{"compound": "Na3B3O5(OH)2", "space_group": "#62", "method": "r²SCAN", "vibrational entropy S_vib at T = 50 K [J/(mol K)]": 12, "vibrational entropy S_vib at T = 100 K [J/(mol K)]": 52, "vibrational entropy S_vib at T = 200 K [J/(mol K)]": 141, "vibrational entropy S_vib at T = 298 K [J/(mol K)]": 218, "vibrational entropy S_vib at T = 600 K [J/(mol K)]": 398, "vibrational entropy S_vib at T = 1000 K [J/(mol K)]": 558}